Simulation summary

Formula; Space group; Functional; Remark; Result
Te; Pm-3m; PBEsol; -; cell volume V (1 atom) 31.07 Å³
Ca13Pb2Ti15Tc2O48; P1; r2SCAN; -; cell volume V (Z = 1) 907.2 Å³
ordered Rb1.5Li0.5CuCl4; C2/m; r2SCAN+rVV10; -; "cell volume V 744.5 Å³; number of atoms in the cell 28"
Au3As; Pm-3m; PET-OMAD-S (machine-learned potential); -; cell volume V (Z = 1) 113.3 Å³
Fe3Mn2Pt4Cu3; P2/m; PBEsol; -; cell volume V (12 atoms) 154.9 Å³
Sc4AsTe4; I4/m; PET-OMat-S (machine-learned potential); -; cell volume V (18 atoms) 486.0 Å³
MnCoPd3Ni3; P-4m2; PBEsol; -; "cell volume V 99.84 Å³; number of formula units Z 1"
Ba6MgHg; I4/mmm; r2SCAN; -; "cell volume V (16 atoms) 841.9 Å³; volume per atom 52.62 Å³"
wurtzite HgS; -; PBEsol; -; cell volume V (Z = 2) 102.5 Å³
MgNiSi2O6; P21/c; r2SCAN+U; -; cell volume V (40 atoms) 413.2 Å³
Ta5Al2C3; R-3m; PBE; -; cell volume V (hexagonal axes, 30 atoms) 414.9 Å³
TaV2S5Se; P3m1; r2SCAN+D3(BJ); doubtful; "cell volume V 166.9 Å³; number of formula units Z 1"